tetragonal Al1 K1 Te2 (I4/mcm) by r2SCAN+rVV10 -> total spin moment per formula unit 0.00 μB
tetragonal Be1 Na1 P1 (P4/nmm) by hybrid DFT (HSE06) -> total spin moment per formula unit 0.00 μB
monoclinic K1 La1 Mo1 Nb1 O6 (P2$_{1}$) by DFT (r2SCAN) -> total spin moment per formula unit 0.16 μB
KNpVCl6 (P-31c) by r2SCAN+U -> total spin moment per formula unit 7.00 μB
orthorhombic B5 Ni1 V3 (Cmcm) by DFT-PBEsol -> total spin moment per formula unit 0.00 μB
hexagonal Ir2 Rh1 Sn3 Th3 (P$\bar{6}$2m) by DFT (r2SCAN) -> total spin moment per formula unit 0.00 μB
triclinic Ga3 O12 Rh5 (P1) by DFT (r2SCAN) -> total spin moment per formula unit 0.00 μB
tetragonal Au3 In4 K1 (P4/mmm) by DFT (r2SCAN) -> total spin moment per formula unit 0.00 μB
cubic Co1 Hf1 Rh1 Sc1 (F$\bar{4}$3m) by DFT-PBEsol -> total spin moment per formula unit 0.51 μB
monoclinic Ni4 O5 Zn1 (C2/m) by HISS (remark: not the ground state) -> total spin moment per formula unit 8.0 μB
trigonal Ca9 O2 Sn3 (P$\bar{3}$m1) by r2SCAN+rVV10 -> total spin moment per formula unit 0.00 μB
trigonal Mo3 O8 Sn1 (P3m1) by hybrid DFT (HSE06) -> total spin moment per formula unit 0.00 μB
orthorhombic Au1 Bi1 O2 (Pnma) by DFT (r2SCAN) -> total spin moment per formula unit 0.00 μB
CsClO4 (I41/amd) by DFT (r2SCAN) -> total spin moment per formula unit 0.00 μB
orthorhombic C1 Cl1 N1 Pb1 S1 (Pnma) by r2SCAN+rVV10 -> total spin moment per formula unit 0.00 μB
cubic Ni5 Pd1 S8 (F$\bar{4}$3m) by DFT (r2SCAN) -> total spin moment per formula unit 0.54 μB
orthorhombic Cu1 Rb2 Sb1 (Cmcm) by hybrid DFT (HSE06) -> total spin moment per formula unit 0.00 μB
monoclinic Co4 Fe1 Ni3 (Pm) by DFT (r2SCAN) (remark: another spin order may be lower) -> total spin moment per formula unit 12.17 μB
tetragonal Ag2 Ni1 Pd9 (P4/mmm) by PBEsol+SOC (remark: doubtful: the k-mesh, or the interpolation on it, may be too coarse; another spin order may be lower) -> total spin moment per formula unit 1.57 μB
monoclinic Ag2 Cd1 Se3 Si1 Te1 (Cm) by DFT (r2SCAN) -> total spin moment per formula unit 0.00 μB
monoclinic Gd1 O4 Zr1 (C2/m) by DFT (r2SCAN) -> total spin moment per formula unit 0.00 μB
Na2Mn(SO4)F2 (C2/c) by DFT (r2SCAN) -> total spin moment per formula unit 0.00 μB
hexagonal C1 N1 Nb1 V1 (P$\bar{6}$m2) by HSE12s (remark: another spin order may be lower) -> total spin moment per formula unit 1.54 μB
monoclinic Ag2 Au1 Br6 (P2$_{1}$/c) by r2SCAN+rVV10 -> total spin moment per formula unit 0.00 μB